DFT results

## Mg2In (Pnma)
DFT-r2SCAN results
absorption cross section per particle volume (C_abs/V) for a small sphere immersed in water, 400 to 700 nm: 6.0 μm²/μm³
absorption cross section per particle volume (C_abs/V) for a small sphere immersed in water, 700 to 1350 nm: 1.6 μm²/μm³

## Hf2ZrSi2 (#127)
DFT-r2SCAN results
absorption cross section per particle volume (C_abs/V) for a small sphere immersed in water, 400 to 700 nm: 14 μm²/μm³
absorption cross section per particle volume (C_abs/V) for a small sphere immersed in water, 700 to 1350 nm: 6.0 μm²/μm³

## Pd3CuAl4 (#146)
DFT-r2SCAN results
absorption cross section per particle volume (C_abs/V) for a small sphere immersed in water, 400 to 700 nm: 13 μm²/μm³
absorption cross section per particle volume (C_abs/V) for a small sphere immersed in water, 700 to 1350 nm: 5.4 μm²/μm³

## TaPt4Be3 (P4/mmm)
DFT-r2SCAN results
absorption cross section per particle volume (C_abs/V) for a small sphere immersed in water, 400 to 700 nm: 15 μm²/μm³
absorption cross section per particle volume (C_abs/V) for a small sphere immersed in water, 700 to 1350 nm: 4.9 μm²/μm³

## Sr2Pt3InGa4 (P-4m2)
DFT-r2SCAN results
absorption cross section per particle volume (C_abs/V) for a small sphere immersed in water, 400 to 700 nm: 25 μm²/μm³
absorption cross section per particle volume (C_abs/V) for a small sphere immersed in water, 700 to 1350 nm: 5.4 μm²/μm³

## WFe2Be (#225)
DFT-r2SCAN results
absorption cross section per particle volume (C_abs/V) for a small sphere immersed in water, 400 to 700 nm: 8.8 μm²/μm³
absorption cross section per particle volume (C_abs/V) for a small sphere immersed in water, 700 to 1350 nm: 4.0 μm²/μm³

## ScHf2ZnN (#123)
DFT-r2SCAN results
absorption cross section per particle volume (C_abs/V) for a small sphere immersed in water, 400 to 700 nm: 11 μm²/μm³
absorption cross section per particle volume (C_abs/V) for a small sphere immersed in water, 700 to 1350 nm: 3.8 μm²/μm³

## Y3IrSn (Cmcm)
DFT-r2SCAN results
absorption cross section per particle volume (C_abs/V) for a small sphere immersed in water, 400 to 700 nm: 18 μm²/μm³
absorption cross section per particle volume (C_abs/V) for a small sphere immersed in water, 700 to 1350 nm: 6.1 μm²/μm³

## La2NiSn3 (#25)
DFT-r2SCAN results
absorption cross section per particle volume (C_abs/V) for a small sphere immersed in water, 400 to 700 nm: 16 μm²/μm³
absorption cross section per particle volume (C_abs/V) for a small sphere immersed in water, 700 to 1350 nm: 5.3 μm²/μm³

## RhPt2Cu5 (#139)
DFT-r2SCAN results
absorption cross section per particle volume (C_abs/V) for a small sphere immersed in water, 400 to 700 nm: 18 μm²/μm³
absorption cross section per particle volume (C_abs/V) for a small sphere immersed in water, 700 to 1350 nm: 3.6 μm²/μm³

## Mo2NiRh (#59)
DFT-r2SCAN results
absorption cross section per particle volume (C_abs/V) for a small sphere immersed in water, 400 to 700 nm: 7.5 μm²/μm³
absorption cross section per particle volume (C_abs/V) for a small sphere immersed in water, 700 to 1350 nm: 3.2 μm²/μm³

## NbCuGeSi (#129)
DFT-r2SCAN results
absorption cross section per particle volume (C_abs/V) for a small sphere immersed in water, 400 to 700 nm: 8.6 μm²/μm³
absorption cross section per particle volume (C_abs/V) for a small sphere immersed in water, 700 to 1350 nm: 2.6 μm²/μm³

## V5GaC2 (#71)
DFT-r2SCAN results
absorption cross section per particle volume (C_abs/V) for a small sphere immersed in water, 400 to 700 nm: 13 μm²/μm³
absorption cross section per particle volume (C_abs/V) for a small sphere immersed in water, 700 to 1350 nm: 4.7 μm²/μm³

## RbCo2As2 (#139)
DFT-r2SCAN results
absorption cross section per particle volume (C_abs/V) for a small sphere immersed in water, 400 to 700 nm: 17 μm²/μm³
absorption cross section per particle volume (C_abs/V) for a small sphere immersed in water, 700 to 1350 nm: 6.1 μm²/μm³

## ordered LaAuSn0.5Ge0.5 (#156)
DFT-r2SCAN results
absorption cross section per particle volume (C_abs/V) for a small sphere immersed in water, 400 to 700 nm: 17 μm²/μm³
absorption cross section per particle volume (C_abs/V) for a small sphere immersed in water, 700 to 1350 nm: 2.6 μm²/μm³

## BaMgAg4In2 (R-3m)
DFT-r2SCAN results
absorption cross section per particle volume (C_abs/V) for a small sphere immersed in water, 400 to 700 nm: 22 μm²/μm³
absorption cross section per particle volume (C_abs/V) for a small sphere immersed in water, 700 to 1350 nm: 3.4 μm²/μm³

## Sc2CuSn6 (Cmmm)
DFT-r2SCAN results
absorption cross section per particle volume (C_abs/V) for a small sphere immersed in water, 400 to 700 nm: 11 μm²/μm³
absorption cross section per particle volume (C_abs/V) for a small sphere immersed in water, 700 to 1350 nm: 3.3 μm²/μm³

## CaSbTe2 (P4/mmm)
r2SCAN+rVV10 results
absorption cross section per particle volume (C_abs/V) for a small sphere immersed in water, 400 to 700 nm: 49 μm²/μm³
absorption cross section per particle volume (C_abs/V) for a small sphere immersed in water, 700 to 1350 nm: 4.8 μm²/μm³

## Nb2AuGa3 (#194)
DFT-r2SCAN results
absorption cross section per particle volume (C_abs/V) for a small sphere immersed in water, 400 to 700 nm: 12 μm²/μm³
absorption cross section per particle volume (C_abs/V) for a small sphere immersed in water, 700 to 1350 nm: 4.4 μm²/μm³

## Ca2Cu3AgAs4 (#115)
DFT-r2SCAN results
absorption cross section per particle volume (C_abs/V) for a small sphere immersed in water, 400 to 700 nm: 17 μm²/μm³
absorption cross section per particle volume (C_abs/V) for a small sphere immersed in water, 700 to 1350 nm: 7.7 μm²/μm³

## Sc3RhZn2 (#65)
DFT-r2SCAN results
absorption cross section per particle volume (C_abs/V) for a small sphere immersed in water, 400 to 700 nm: 20 μm²/μm³
absorption cross section per particle volume (C_abs/V) for a small sphere immersed in water, 700 to 1350 nm: 7.8 μm²/μm³

## Y2NiCu4Ga3 (#115)
DFT-r2SCAN results
absorption cross section per particle volume (C_abs/V) for a small sphere immersed in water, 400 to 700 nm: 31 μm²/μm³
absorption cross section per particle volume (C_abs/V) for a small sphere immersed in water, 700 to 1350 nm: 3.9 μm²/μm³

## ScPd2Sb (I4/mmm)
DFT-r2SCAN results
absorption cross section per particle volume (C_abs/V) for a small sphere immersed in water, 400 to 700 nm: 15 μm²/μm³
absorption cross section per particle volume (C_abs/V) for a small sphere immersed in water, 700 to 1350 nm: 3.4 μm²/μm³

## RuInSn (#129)
DFT-r2SCAN results
absorption cross section per particle volume (C_abs/V) for a small sphere immersed in water, 400 to 700 nm: 10 μm²/μm³
absorption cross section per particle volume (C_abs/V) for a small sphere immersed in water, 700 to 1350 nm: 3.8 μm²/μm³